r2SCAN+U run on orthorhombic manganese tantalum vanadium oxide (MnTaV2O8) in Cmmm finished: mh* (∥ c) = 1.2 m_e, hole effective mass along the b axis = 1.2 m_e, effective hole mass parallel to a = 27 m_e
r2SCAN meta-GGA run on tetragonal hafnium manganese boride (Hf2MnB2) in P4/mbm finished: electronic DOS at the Fermi energy = 0.28 per eV per atom
r2SCAN meta-GGA run on monoclinic intermetallic Ca4AgGa in C2/c finished: CIELAB lightness = 86, CIELAB red-green coordinate a* = 0.00, CIE b* = 3, chroma in the CIE L*a*b* colour space = 3
r2SCAN+rVV10 with HSE06 band edges run on Cd5SeS4 in R3m, S vacancy, site 3a at 0 0 0.25, in the growth that favours it most (remark: further charges may be stable) finished: defect formation energy E^f for a mid-gap Fermi level = 1.28 eV
r2SCAN meta-GGA run on rhombohedral intermetallic CaPd4Zn2Ga in R-3m finished: spectral width of the indefinite-permittivity range = 0.00 eV, interband ε2 averaged over 800–2500 nm = 26
r2SCAN+rVV10 run on gamma-CuBr in F-43m, (210) surface finished: E_surf = 0.27 J m-2
r2SCAN+U+rVV10 run on MoBrCl3 in P-1 finished: distance to the convex hull = 125 meV atom⁻¹, density = 3.63 g/cm^3
DFT (PBEsol) run on monoclinic HgAg2GeSe2Te2 in C2, copper substitutional on mercury, 1/4 substitution (remark: doubtful: it includes the strain energy of another functional's geometry) finished: energy of substitution = 0.42 eV
HSE06 hybrid DFT run on amorphous silicon tantalum oxynitride (Si0.7Ta0.3O1.59N0.373) (remark: a learned potential made the glass) finished: calculated E_gap (incl. tail states) = 3.960 eV
r2SCAN meta-GGA run on BeSnN2 in I-42d, at 300 K finished: κL ∥ a (within one 100 nm grain) = 12 W/m-K, grain-interior phonon thermal conductivity parallel to b at 100 nm grain size = 12 W/m-K, c-axis lattice thermal conductivity of a single 100 nm grain = 12 W/m-K
HSE06 hybrid DFT run on orthorhombic barium pyrophosphate finished: calculated band gap Eg = 6.97 eV
r2SCAN meta-GGA run on orthorhombic intermetallic SrCu2Al5 in Immm finished: CIELAB lightness = 83, CIELAB red-green coordinate a* = -3, CIE b* = -2, chroma in the CIE L*a*b* colour space = 4
SevenNet-l3i5 (machine-learned potential) run on SrOsFeO6 in P-31m (remark: not the ground state; without LO-TO splitting) finished: highest phonon wavenumber at q = 0 (without LO–TO splitting) = 579 cm-1
r2SCAN+rVV10 run on trigonal Mg5O9H8 in P-3m1 finished: distance to the convex hull = 10 meV atom⁻¹, cohesive energy of the solid = 4.43 eV/atom, density = 2.58 g/cm^3
r2SCAN+U run on trigonal potassium cerium chromium oxide (KCeCr2O8) in P-3m1 finished: separation of the two highest valence bands in the VBM spin channel = 2.77 eV, energy separation between the spin-up and spin-down valence-band maxima = 2.79 eV
r2SCAN meta-GGA run on tetragonal yttrium ruthenium palladium carbide (Y2RuPdC) in P4/mmm finished: N_4d(EF) of Y in states/(eV·Y atom) = 0.45, N_4d(EF) of Ru in states/(eV·Ru atom) = 0.70, N_4d(EF) of Pd in states/(eV·Pd atom) = 0.31, N_2p(EF) of C in states/(eV·C atom) = 0.22